DFT results

the junction between AlAs1−xSbx (x = 0.875) and AlSb, pseudomorphic on AlSb(001) was studied in HSE06+SOC, where its CBO (AlSb − AlAs0.125Sb0.875) equals 0.132 eV, its VBO (AlAs0.125Sb0.875 − AlSb) equals -0.008 eV, its calculated Eg(AlAs0.125Sb0.875) equals 1.419 eV and its calculated Eg(AlSb) equals 1.543 eV.